Computed values

With DFT-r2SCAN, we obtain for cubic TlPdSi [#198] a total spin moment of 0.00 μB per formula unit.